Calculated properties

According to r²SCAN + spin-orbit coupling, hole-type charge carriers in Ca3SbAs (space group Pmmn) (remark: The undoped crystal's own electrons and holes change the coefficient by 10 μV/K or more up to 10¹⁸ per cm³ at 900 K, and the second set's often at heavier doping and lower temperature too. Those values hang on the gap, and on giving electrons and holes the same relaxation time. r2SCAN usually makes a gap too narrow. HSE06 gives these bands a gap of 1.19 eV) has a Seebeck coefficient at 600 K and a carrier concentration of 1e+18 cm⁻³ of 561 μV/K, a Seebeck coefficient at 600 K and a carrier concentration of 1e+19 cm⁻³ of 364 μV/K, a Seebeck coefficient at 600 K and a carrier concentration of 1e+20 cm⁻³ of 181 μV/K and a Seebeck coefficient at 600 K and a carrier concentration of 1e+21 cm⁻³ of 58 μV/K. At the GGA-PBEsol level, a two-dimensional (2D) nanosheet of PbAt2 (remark: doubtful: it includes the strain energy of another functional's geometry) shows an E_form of -0.64 eV atom⁻¹. According to HSE06 hybrid DFT, the Ge/Si0.25Ge0.75(001) heterojunction with an interfacial Ge or Si atom replaced by Pb (1.59×10¹⁴ cm⁻²) (remark: the alloy is an ordered stand-in) has a relative energy (Si site in bulk-like Si0.25Ge0.75 vs. main interface site) of 0.02 eV, an E(Ge site, 1st atomic layer of Ge) − E(main interface site) of 0.01 eV, an energy change on moving the impurity from the main interface site to a substitutional site in the second atomic layer of Ge of 0.00 eV and an energy on the substitutional site in the interior of Ge relative to the main interface site of 0.01 eV. At the WC level, chalcopyrite LiGaSe2 shows an E_form of -0.88 eV atom⁻¹. In experiments on CaBr2·6H2O (P321), the density is 2.295 g/cm³. According to r²SCAN+rVV10, CaBr2·6H2O (space group P321) has a G-modulus of 11.6 GPa, an elastic modulus of 30.4 GPa, a Poisson's ratio of 0.30, a ρ of 2.33 g/cc, a bulk modulus B of 25.3 GPa and a universal anisotropy index A^U of 0.33. According to r2SCAN meta-GGA, YMnNi4 (space group F-43m) has a G-modulus of 59 GPa and an elastic modulus of 157 GPa. At the r2SCAN meta-GGA level, Ba3SrHf4O12 (space group Amm2) shows a static dielectric constant κ of 42.0. According to r2SCAN meta-GGA, Lu2Hf2N3 (space group C2/m) has a total magnetic moment per atom of 0.00 μ_B/atom. According to r2SCAN meta-GGA, Pd6Cu2Zn (space group C2/m) has an interband ε_2 averaged over 800–2500 nm of 52. According to r²SCAN + spin-orbit coupling, electrons in Ba3CaGe2 (space group Ibam) (remark: The undoped crystal's own electrons and holes change the coefficient by 10 μV/K or more up to 10¹⁸ per cm³ at 300 K, up to 10¹⁹ at 600 K and up to 10²⁰ at 900 K, and the second set's often at heavier doping and lower temperature too. Those values hang on the gap, and on giving electrons and holes the same relaxation time. r2SCAN usually makes a gap too narrow. HSE06 gives these bands a gap of 0.33 eV) has a Seebeck coefficient at 900 K and a carrier concentration of 1e+18 cm⁻³ of -47 μV/K, a Seebeck coefficient at 900 K and a carrier concentration of 1e+19 cm⁻³ of -93 μV/K, a Seebeck coefficient at 900 K and a carrier concentration of 1e+20 cm⁻³ of -144 μV/K and a Seebeck coefficient at 900 K and a carrier concentration of 1e+21 cm⁻³ of -89 μV/K. At the PET-OMat-S (machine-learned potential) level, InGeSb (space group Cm) shows a K_0 of 41 GPa. At the r2SCAN meta-GGA level, the (10-11) facet of Fe3Al9Si (space group P6_3/mmc) (terminated by 2 Al, with Al beneath) shows a workfunction of 4.39 eV. At the r²SCAN-L level, Cr3Si (space group Fm-3m) (remark: doubtful) shows a D(E) averaged from about 0.2 eV below to about 0.2 eV above E_F of 0.494 states/eV per atom, an avg. Fermi velocity v_F of 2.808 10⁵ m/s, a spin polarisation in the vicinity of the Fermi level of -83.27 % and a largest atomic spin magnetic moment of 1.634 μB. At the r2SCAN meta-GGA level, C15 LuNi2 shows a ρ of 11.31 g/cc, a ΔE vs. competing phases of -30 meV/atom, a cohesion energy of 5.01 eV atom⁻¹ and a D(E_F) of 0.57 per eV per atom. According to r²SCAN+rVV10 with HSE06 band edges, orthorhombic Pd7Se4(100) deposited on orthorhombic AlInN2(010) [wurtzite (10-10)] (remark: this method failed a lab check: a barrier's change between two metals on one substrate) has an n-type Schottky barrier of 0.911 eV and a p-type Schottky barrier of 1.60 eV. According to HSE06 + spin-orbit coupling, hole-type charge carriers in Cd2TeS (space group P-4m2) has a Seebeck coefficient at 600 K and a carrier concentration of 1e+18 cm⁻³ of 526 μV/K, a Seebeck coefficient at 600 K and a carrier concentration of 1e+19 cm⁻³ of 335 μV/K, a Seebeck coefficient at 600 K and a carrier concentration of 1e+20 cm⁻³ of 187 μV/K and a Seebeck coefficient at 600 K and a carrier concentration of 1e+21 cm⁻³ of 109 μV/K.